Simulation summary

(111)-oriented antifluorite Mg2C surface, Mg termination above C by r²SCAN → γ_surf 0.96 J/m²
MgZr3N4 (space group I4/mmm), (101) surface, ending in half a plane of MgN over ZrN by r²SCAN → γ_surf 2.21 J/m²
(010)-oriented monoclinic Rb4P2S6·6H2O surface (space group P21/c), 2 H (out of SH2) termination above O (out of RbO), Rb (out of RbO), S (out of SH2), Rb, H, HO, S, O, S, H, H, 2 P, H, H, S, O, S, HO, H, Rb, SH2, RbO, RbO, SH2 and Rb by r²SCAN → γ_surf 0.22 J/m²
Zn2GeTe4 (space group I-4), (100) surface by r²SCAN → γ_surf 0.33 J/m²
Fe3Ir8 (space group C2/m), (100) surface, 8.1 Å film by HISS (remark: doubtful: it includes the strain energy of another functional's geometry) → γ_surf 3.27 J/m²
(001)-oriented tetragonal MnAg2GeTe4 surface (space group I-42m) by r²SCAN → γ_surf 0.24 J/m²
NbPd2 (space group I4/mmm), (110) surface, 11.8 Å film by SevenNet-l3i5 (machine-learned potential) → γ_surf 1.23 J/m²
(210)-oriented ε-CoSi surface, spin polarization neglected by r²SCAN → γ_surf 2.25 J/m²
(010)-oriented monoclinic BiYO4 surface (space group P2/c), 2 O termination above Y by r²SCAN → γ_surf 1.04 J/m²
(20-1)-oriented monoclinic RhEr2Si2 surface (space group C2/m) by r²SCAN → γ_surf 1.21 J/m²
(102)-oriented tetragonal Fe3MnV4 surface (space group P4/mmm) by r²SCAN → γ_surf 2.74 J/m²
(331)-oriented cubic GaMg2Li surface (space group Fm-3m) by r²SCAN → γ_surf 0.70 J/m²
(131)-oriented orthorhombic Pd5Mg surface (space group Cmmm), Pd5Mg termination above Pd5Mg by r²SCAN → γ_surf 1.46 J/m²
(110)-oriented cubic Mo3Ta surface (space group Fm-3m), 8.9-Å-thick slab by PET-OMAD-S (machine-learned potential) → γ_surf 2.99 J/m²
ScZrC2 (space group R-3m), (10-17) surface by r²SCAN → γ_surf 1.82 J/m²
(111)-oriented orthorhombic V3N surface (space group C2221) by r²SCAN → γ_surf 2.74 J/m²
(100)-oriented cubic BeNi surface (space group P213), spin polarization neglected by r²SCAN → γ_surf 2.43 J/m²
(201)-oriented monoclinic Co4Fe5Ge surface (space group C2/m) by r²SCAN → γ_surf 2.44 J/m²
(100)-oriented tetragonal PtCaBa surface (space group P4/nmm), 7.1-Å-thick slab by HSE03 (remark: doubtful: it includes the strain energy of another functional's geometry) → γ_surf 0.42 J/m²
(100)-oriented tetragonal Cs2AsF5 surface (space group I4mm), 13.2-Å-thick slab by SevenNet-0+D3(BJ) (machine-learned potential) → γ_surf 0.27 J/m²
(221)-oriented CsCl-type PdMg surface (space group Pm-3m) by r²SCAN → γ_surf 1.37 J/m²
(112)-oriented tetragonal HfSb2 surface (space group I4/mcm) by r²SCAN+rVV10 → γ_surf 1.14 J/m²
(331)-oriented luzonite-type Ga3InAs4 surface by r²SCAN+rVV10 (remark: may be polar) → γ_surf 0.95 J/m²
(110)-oriented tetragonal ZnCrZr2 surface (space group P4/mmm), 11.5-Å-thick slab by DFT-LDA (remark: doubtful: it includes the strain energy of another functional's geometry) → γ_surf 2.26 J/m²